1. CaOs2 [P63/mmc]: r2SCAN conventional cell volume (Z = 4) 211.9 Å³, volume per atom 17.66 Å³
2. Cu3Ge [I4/mmm]: PET-OMat-S (machine-learned potential) conventional cell volume (8 atoms) 102.4 Å³
3. SnSiO4 [Pc]: r2SCAN unit-cell volume 197.6 Å³, number of formula units Z 2, volume per atom 16.46 Å³
4. MnRb3O4 [I-42m]: PBE unit cell volume 346.7 Å³, number of formula units Z 2
5. MoW [R-3m]: PBEsol unit cell volume (hexagonal axes, 6 atoms) 95.64 Å³
6. MoC [F-43m]: PET-MAD-S 1.6 (machine-learned potential) unit-cell volume (8 atoms) 102.6 Å³
7. B2 HfCo [Pm-3m]: MS2 cell volume 31.06 Å³, number of atoms in the cell 2, volume per atom 15.53 Å³
8. Ca3SSe2 [Immm]: r2SCAN cell volume V (12 atoms) 302.7 Å³
9. Nb2Sn3CdBa6O18 [I4mm]: r2SCAN unit cell volume (60 atoms) 860.4 Å³
10. Ti2TaNb5 [P42/mmc]: PET-MAD-S 1.6 (machine-learned potential) unit cell volume 286.6 Å³, number of formula units Z 2
11. Cs2Sr2PBi [P4mm]: PET-OMat-S (machine-learned potential) unit-cell volume (6 atoms) 272.7 Å³, volume per atom 45.45 Å³
12. C14H10Au2CuN6 [P21/c]: r2SCAN+rVV10 volume of the unit cell 803.9 Å³, number of formula units Z 2, volume per atom 12.18 Å³
13. V4MoC4 [I4/m]: HSEsol+SOC cell volume 172.7 Å³, number of formula units Z 2
14. beta-PbO2 [P42/mnm]: PBE+D3(BJ) unit cell volume 86.68 Å³, number of formula units Z 2
15. SnNi2Mg [Fm-3m]: r2SCAN unit cell volume (16 atoms) 228.1 Å³, volume per atom 14.26 Å³
16. Ti4NO [I41md]: PBEsol unit cell volume (Z = 4) 287.5 Å³
17. CoRh2Sr2 [Immm]: PBEsol unit cell volume (10 atoms) 210.9 Å³, volume per atom 21.09 Å³
18. Al2Pt4HfY [P-6m2]: PBEsol cell volume V 140.1 Å³, number of formula units Z 1
19. CuRhCoV [F-43m]: r2SCAN volume of the conventional unit cell (16 atoms) 195.8 Å³
20. Be2Zn2STe3 [R3m]: PET-OMat-S (machine-learned potential) volume of the unit cell (hexagonal axes, 24 atoms) 569.3 Å³
21. Hg2SSe [R3m]: PBEsol (remark: doubtful) conventional cell volume (hexagonal axes) 326.6 Å³, number of formula units Z 3
22. In3Pd4Hf [I4/mmm]: PBEsol conventional cell volume (Z = 2) 275.1 Å³
23. LaCu7O12 [Im-3]: r2SCAN+U volume of the conventional unit cell (Z = 2) 389.2 Å³
24. NaHg2GaF8 [P2/m]: r2SCAN conventional cell volume 174.4 Å³, number of atoms in the cell 12
25. Bi4SSe5 [Cm]: r2SCAN+D3(BJ) conventional cell volume 571.3 Å³, number of atoms in the cell 20, volume per atom 28.56 Å³
26. HfInPd2 [P4/mmm]: TPSS volume of the unit cell 72.11 Å³, number of formula units Z 1
27. NbSeSH [R3m]: r2SCAN+D3(BJ) unit cell volume (hexagonal axes) 189.5 Å³, number of formula units Z 3
28. InNiY [P63/mmc]: r2SCAN unit cell volume 123.4 Å³, number of formula units Z 2
29. β-NiZrH [Cmcm]: r2SCAN cell volume 137.5 Å³, number of atoms in the cell 12
30. RhLa3Se2 [I4/mmm]: r2SCAN unit cell volume 339.3 Å³, number of atoms in the cell 12
31. CuCa2B [R3m]: rSCAN volume of the unit cell (hexagonal axes, Z = 3) 278.2 Å³
32. ReSb2O5 [C2]: PBEsol cell volume 436.8 Å³, number of atoms in the cell 32, volume per atom 13.65 Å³